Simulation summary

## Sr2NiPdGa4 (space group Amm2)
r2SCAN results
unscreened Drude plasma energy: 3.97 eV
lowest of the three principal unscreened plasma energies: 3.56 eV
lowest plasmon energy: 12.54 eV
−Re(ε)/Im(ε) at a wavelength of 633 nm: 0.56
solar absorptance of an opaque sample: 40 %
light transmittance τv of a 10 nm layer: 42 %

## Sc4SeS2 (space group R-3m)
r2SCAN results
unscreened Drude plasma energy: 1.55 eV
lowest of the three principal unscreened plasma energies: 1.25 eV
lowest plasmon energy: 18.35 eV
−Re(ε)/Im(ε) at a wavelength of 633 nm: 0.69
solar absorptance of an opaque sample: 46 %
light transmittance τv of a 10 nm layer: 52 %

## La2AgGa4Al3 (space group P-4m2)
r2SCAN results
unscreened Drude plasma energy: 3.46 eV
lowest of the three principal unscreened plasma energies: 2.04 eV
lowest plasmon energy: 13.35 eV
−Re(ε)/Im(ε) at a wavelength of 633 nm: 0.04
solar absorptance of an opaque sample: 38 %
light transmittance τv of a 10 nm layer: 16 %

## ScZrSi2 (space group Amm2)
r2SCAN results
unscreened Drude plasma energy: 3.38 eV
lowest of the three principal unscreened plasma energies: 2.49 eV
lowest plasmon energy: 17.22 eV
solar absorptance of an opaque sample: 49 %
light transmittance τv of a 10 nm layer: 28 %
hyperbolic bandwidth: 0.00 eV

## TaVRh2 (space group P4/mmm)
r2SCAN results
unscreened Drude plasma energy: 4.78 eV
lowest plasmon energy: 10.01 eV
solar absorptance of an opaque sample: 39 %
light transmittance τv of a 10 nm layer: 16 %
mean imaginary dielectric constant ε₂ due to interband transitions at wavelengths of 800 to 2500 nm: 42

## KHf2S4 (space group P2/m)
r2SCAN+rVV10 results
unscreened Drude plasma energy: 3.05 eV
lowest of the three principal unscreened plasma energies: 0.61 eV
lowest plasmon energy: 1.48 eV
photon-energy span of the clear window above the plasmon: 1.11 eV
solar absorptance of an opaque sample: 68 %
light transmittance τv of a 10 nm layer: 91 %

## Fe2Al (space group I4/mmm)
r2SCAN results
unscreened Drude plasma energy: 6.33 eV
lowest of the three principal unscreened plasma energies: 6.07 eV
lowest plasmon energy: 18.32 eV
−Re(ε)/Im(ε) at a wavelength of 633 nm: 0.21
solar absorptance of an opaque sample: 38 %
light transmittance τv of a 10 nm layer: 30 %

## PdAu2Zn2 (space group R-3m)
r2SCAN results
unscreened Drude plasma energy: 6.92 eV
lowest of the three principal unscreened plasma energies: 5.24 eV
−Re(ε)/Im(ε) at a wavelength of 633 nm: 1.2
solar absorptance of an opaque sample: 27 %
light transmittance τv of a 10 nm layer: 38 %
hyperbolic bandwidth: 0.00 eV

## WNiRh2 (space group Pmmn)
r2SCAN results
unscreened Drude plasma energy: 3.55 eV
lowest of the three principal unscreened plasma energies: 2.95 eV
lowest plasmon energy: 10.18 eV
solar absorptance of an opaque sample: 37 %
light transmittance τv of a 10 nm layer: 10 %
hyperbolic bandwidth: 0.00 eV

## Ta3VMn2 (space group P4/mmm)
r2SCAN results
unscreened Drude plasma energy: 4.66 eV
lowest of the three principal unscreened plasma energies: 3.65 eV
lowest plasmon energy: 22.60 eV
solar absorptance of an opaque sample: 41 %
light transmittance τv of a 10 nm layer: 16 %
hyperbolic bandwidth: 0.00 eV

## perovskite-type NdRh3B
r2SCAN results
unscreened Drude plasma energy: 3.75 eV
lowest plasmon energy: 7.56 eV
solar absorptance of an opaque sample: 49 %
light transmittance τv of a 10 nm layer: 17 %
mean imaginary dielectric constant ε₂ due to interband transitions at wavelengths of 800 to 2500 nm: 14

## KNa11 (space group P6/mmm)
r2SCAN results
unscreened Drude plasma energy: 5.09 eV
lowest of the three principal unscreened plasma energies: 4.90 eV
lowest plasmon energy: 5.62 eV
−Re(ε)/Im(ε) at a wavelength of 633 nm: 16
solar absorptance of an opaque sample: 4 %
light transmittance τv of a 10 nm layer: 84 %

## TiV5Mn4 (space group P4/mmm)
r2SCAN results
unscreened Drude plasma energy: 3.88 eV
lowest of the three principal unscreened plasma energies: 2.70 eV
lowest plasmon energy: 15.70 eV
solar absorptance of an opaque sample: 45 %
light transmittance τv of a 10 nm layer: 24 %
hyperbolic bandwidth: 0.00 eV

## PdInTiTe3 (space group P2_1/m)
r2SCAN+rVV10 results
unscreened Drude plasma energy: 2.05 eV
lowest of the three principal unscreened plasma energies: 1.00 eV
lowest plasmon energy: 15.67 eV
solar absorptance of an opaque sample: 52 %
light transmittance τv of a 10 nm layer: 25 %
hyperbolic bandwidth: 0.20 eV

## Fe4Rh3 (space group I4/mmm)
r2SCAN results
unscreened Drude plasma energy: 5.41 eV
lowest of the three principal unscreened plasma energies: 4.75 eV
lowest plasmon energy: 21.17 eV
−Re(ε)/Im(ε) at a wavelength of 633 nm: 0.20
solar absorptance of an opaque sample: 36 %
light transmittance τv of a 10 nm layer: 18 %

## LaCoRuGe2 (space group I-4m2)
r2SCAN results
unscreened Drude plasma energy: 3.76 eV
lowest of the three principal unscreened plasma energies: 2.93 eV
lowest plasmon energy: 14.18 eV
solar absorptance of an opaque sample: 50 %
light transmittance τv of a 10 nm layer: 29 %
hyperbolic bandwidth: 0.00 eV